DFT results

Fr2PdH6 (Fm-3m, cubic) by r2SCAN meta-GGA => number of electrons in occupied 4d states per Pd atom 9.0, barycentre of the filled part of the Pd 4d band referenced to the valence band edge Ev -2.11 eV, number of electrons in occupied 1s states per H atom 1.3, barycentre of the filled part of the H 1s band referenced to the valence band edge Ev -1.24 eV
Fe7Sb10O18Br8 (P-1, triclinic) by r²SCAN+U+rVV10 => number of electrons in occupied 3d states per Fe atom 6.2, barycentre of the filled part of the Fe 3d band referenced to the valence band edge Ev -3.37 eV, number of electrons in occupied 5s states per Sb atom 1.6, barycentre of the filled part of the Sb 5s band referenced to the valence band edge Ev -6.85 eV, number of electrons in occupied 5p states per Sb atom 1.5, barycentre of the filled part of the Sb 5p band referenced to the valence band edge Ev -4.24 eV
V2I3Br3 (Pm) by r²SCAN+U+rVV10 => number of electrons in occupied 3d states per V atom 3.5, barycentre of the filled part of the V 3d band referenced to the valence band edge Ev -1.87 eV, number of electrons in occupied 5p states per I atom 5.2, barycentre of the filled part of the I 5p band referenced to the valence band edge Ev -1.75 eV, number of electrons in occupied 4p states per Br atom 5.4, barycentre of the filled part of the Br 4p band referenced to the valence band edge Ev -2.46 eV
PbTaSbO6 (P-31c) by r2SCAN meta-GGA => number of electrons in occupied 5s states per Sb atom 0.7, barycentre of the filled part of the Sb 5s band referenced to the valence band edge Ev -8.43 eV, number of electrons in occupied 5p states per Sb atom 1.0, barycentre of the filled part of the Sb 5p band referenced to the valence band edge Ev -5.29 eV, number of electrons in occupied 2p states per O atom 5.0, barycentre of the filled part of the O 2p band referenced to the valence band edge Ev -3.09 eV
LaCuIn5 (P4/mmm, tetragonal) by r2SCAN meta-GGA => number of electrons in occupied 5s states per In atom 1.2, occupied In 5s band centre relative to EF -5.43 eV, number of electrons in occupied 5p states per In atom 1.9, occupied In 5p band centre relative to EF -3.03 eV
La2CuAg3Sn4 (P-4m2) by r2SCAN meta-GGA => number of electrons in occupied 5d states per La atom 2.1, occupied La 5d band centre relative to EF -2.09 eV, number of electrons in occupied 4f states per La atom 0.2, occupied La 4f band centre relative to EF -1.39 eV, number of electrons in occupied 3d states per Cu atom 9.7, occupied Cu 3d band centre relative to EF -2.93 eV
HgAt3 (C2, monoclinic) by r²SCAN+rVV10 => number of electrons in occupied 5d states per Hg atom 10, barycentre of the filled part of the Hg 5d band referenced to the valence band edge Ev -6.54 eV, number of electrons in occupied 6p states per At atom 5.2, barycentre of the filled part of the At 6p band referenced to the valence band edge Ev -1.77 eV
ZrNiAl-type YbPdSn by r2SCAN meta-GGA => number of electrons in occupied 5s states per Sn atom 1.2, occupied Sn 5s band centre relative to EF -7.68 eV, number of electrons in occupied 5p states per Sn atom 2.7, occupied Sn 5p band centre relative to EF -2.77 eV
Ca2AuZn6 (P-3m1, trigonal) by r2SCAN meta-GGA => number of electrons in occupied 5d states per Au atom 9.8, occupied Au 5d band centre relative to EF -4.94 eV, number of electrons in occupied 3d states per Zn atom 10, occupied Zn 3d band centre relative to EF -7.55 eV
HfMnZn11 (C2/m) by r2SCAN meta-GGA => number of electrons in occupied 5d states per Hf atom 3.9, occupied Hf 5d band centre relative to EF -2.14 eV, number of electrons in occupied 3d states per Mn atom 5.9, occupied Mn 3d band centre relative to EF -3.00 eV, number of electrons in occupied 3d states per Zn atom 10, occupied Zn 3d band centre relative to EF -7.91 eV
GeSb (C2/m, monoclinic) by r²SCAN+rVV10 => number of electrons in occupied 4s states per Ge atom 1.4, barycentre of the filled part of the Ge 4s band referenced to the valence band edge Ev -9.28 eV, number of electrons in occupied 4p states per Ge atom 2.7, barycentre of the filled part of the Ge 4p band referenced to the valence band edge Ev -4.00 eV, number of electrons in occupied 5s states per Sb atom 1.7, barycentre of the filled part of the Sb 5s band referenced to the valence band edge Ev -9.34 eV
ZnVMoO4 (C2/c, monoclinic) by r²SCAN+U => number of electrons in occupied 2p states per O atom 5.1, barycentre of the filled part of the O 2p band referenced to the valence band edge Ev -4.71 eV